Compound; Symmetry; Functional; Result
tantalum(IV) fluoride (TaF4); I4/mmm; r2SCAN+rVV10; volume of the conventional unit cell (Z = 2) 127.7 Å³
Ru3PtIrSi5; P4mm; r²SCAN; "unit-cell volume 129.5 Å³; number of atoms in the cell 10"
Al2InGaAsSb3; Amm2; vdW-DF2; "unit cell volume 520.5 Å³; number of formula units Z 2"
Ru2Pb3; P-4c2; GGA-PBEsol; unit cell volume (20 atoms) 411.8 Å³
Hg2Zn2SeTe3; P-4m2; GGA-PBEsol; "unit cell volume 237.0 Å³; number of formula units Z 1"
2H-metallic silver; -; SevenNet-0 (machine-learned potential); conventional cell volume (2 atoms) 36.19 Å³
MnZrSnO6; P42nm; r2SCAN+U; volume of the unit cell (18 atoms) 205.2 Å³
CoWP; Pnma; PET-OMAD-S (machine-learned potential); unit-cell volume (Z = 4) 142.6 Å³
CuScF6; Cm; r2SCAN+U; volume of the conventional unit cell (Z = 8) 1130 Å³
MgMn2SbO6; P1; r²SCAN; "unit cell volume (Z = 1) 109.2 Å³; volume per atom 10.92 Å³"
C10H8ClNO2S; P-1; r2SCAN+D3(BJ); volume of the conventional unit cell (46 atoms) 522.6 Å³
CsKPdGe2; P-6m2; HSE; "unit cell volume 217.7 Å³; number of atoms in the cell 5"
Sr2Ir2GeAs; P21; r²SCAN; unit cell volume (Z = 2) 283.7 Å³
In2CdTe2; P21/m; PET-OMAD-S (machine-learned potential); cell volume V (10 atoms) 292.3 Å³
LiAg2SbCl6; R3; r²SCAN; "unit cell volume (hexagonal axes) 713.6 Å³; number of atoms in the cell 30"
Ta3Nb2CN4; P3m1; DFT-LDA; volume of the unit cell (10 atoms) 106.1 Å³